tetragonal Sr2Pb2ErCu3O8 (P4/mmm) / r2SCAN shifted to the HSE06 gap / n⊥c (λ = 589 nm) 2.83 / n (E ∥ c, λ = 589 nm) 2.50
rhombohedral Pb2Hg2Zn3Te7 (R3m) / HSE06 / average volume per atom 35.6 Å^3/atom
orthorhombic Y4Ge2C (Cmce) / r2SCAN / ε′(633 nm) 7.7 / imaginary relative permittivity (2nk) at 633 nm 14
triclinic AgCrF6 (P-1) / r2SCAN+U+rVV10 / Nv at 300 K 3.1e+20 per cm³ / ΔE to next VB (same spin) 0.18 eV / separation of the valence-band edges of the two spin channels 0.41 eV
monoclinic Fe5O8 (C2/m) / r2SCAN+U / Nv at 300 K 1.6e+20 per cm³ / ΔE to next VB (same spin) 0.28 eV / separation of the valence-band edges of the two spin channels 0.32 eV
SrSn2P2 (P-3m1) / r2SCAN+rVV10 / density of states at the Fermi level with spin-orbit coupling 0.017 per eV per atom
orthorhombic Cs2CoTiS4 (Fddd) / r2SCAN+rVV10 / principal component of the electric field gradient at the sulfur site -4.06 ×10²¹ V/m² / ηQ(S) 0.94 / magnitude of CQ(S) 6.82 MHz / highest ν_NQR(S) 3.88 MHz
monoclinic LiBa3RhO6 (C2/c) / r2SCAN / magnetic moment per atom 0.18 μB per atom
monoclinic Cu2CdGeSeS3 (Cm) / r2SCAN / energy separation ΔE to the next valence band 0.00 eV
triclinic CuSnF6 (P-1) / r2SCAN / elastic constant C45 -5.3 GPa / elastic constant C46 1.4 GPa / elastic constant C56 15.1 GPa
triclinic SbAsSe4 (P-1) / PET-OMAD-S+D3(BJ) (machine-learned potential) / average volume per atom 23.7 Å^3/atom
trigonal Pt3SSe2Te3 (P3m1) / r2SCAN+rVV10 / average volume per atom 22.6 Å^3/atom